First-principles data

Crystal; Symmetry; Method; Remark; Result
Ca2 O6 Re1 Ti1; P21/m; r2SCAN+U shifted to the HSE06 gap; -; "computed onset above band gap 0.24 eV; onset of direct absorption at 10 per μm 2.53 eV; direct absorption at 589 nm 0.00 per μm; efficiency of an ideal solar cell 0.5 μm thick by direct absorption 12.0 %"
skutterudite CeRu4P12; -; DFT-HSE06; in its own antiferromagnetic order; net moment 0.0 μB/atom